Calculated properties

HSE06 predicts that Mn2Fe4CoNi4Pd (Pmm2, #25) (remark: another spin order may be lower) has a magnetic moment of 24.29 μB/formula unit.
r2SCAN gives LiLuF4 (I41/a) a magnetic moment of 0.00 μB/formula unit.
r2SCAN gives intermetallic RbSrPt4 (Cmmm, #65) a magnetic moment of 0.00 μB/formula unit.
r2SCAN gives InVP2Cl2 (Pm, #6) (remark: another spin order may be lower) a magnetic moment of 2.00 μB/formula unit.